Computed values

KLuAlTaO₆ (space group P4mm); MACE-MPA-0 (machine-learned potential); unit cell volume (Z = 1) 118.4 Å³
Ti₇NiSi₈ (space group Pm); DFT (PBE); conventional cell volume (16 atoms) 235.1 Å³; volume per atom 14.70 Å³
Ba₃ZnNb₃₂O₅₆ (space group Pm); r2SCAN meta-GGA; cell volume (Z = 1) 1151 Å³
Mn2Co3Si (space group Cmmm); r2SCAN meta-GGA; unit cell volume (Z = 4) 267.6 Å³; volume per atom 11.15 Å³
NbIr₃ (space group P6₃/mmc); r2SCAN meta-GGA; volume of the conventional unit cell 118.6 Å³; number of atoms in the cell 8; volume per atom 14.82 Å³
Cu2MnHfS4 (space group P21/m); r2SCAN+rVV10; unit cell volume 297.8 Å³; number of formula units Z 2; volume per atom 18.61 Å³
Li2HfWO6 (space group C2); DFT (PBE); cell volume 252.0 Å³; number of formula units Z 2; volume per atom 12.60 Å³
Sn₂HfSiO₈ (space group Cmmm); DFT (PBEsol); unit-cell volume (Z = 2) 266.0 Å³
BaAgScTe3 (space group Cmcm); HSEsol; conventional cell volume (Z = 4) 709.9 Å³; volume per atom 29.58 Å³
MnP-type PdSi (space group Pnma); DFT (PBEsol); volume of the unit cell 116.3 Å³; number of atoms in the cell 8
CaGe₂ (space group P3̄m1); r2SCAN meta-GGA; cell volume V 283.9 Å³; number of atoms in the cell 12
La₄AgAl (space group P4/mmm); HSE06 hybrid DFT; volume of the unit cell (Z = 1) 189.9 Å³; volume per atom 31.64 Å³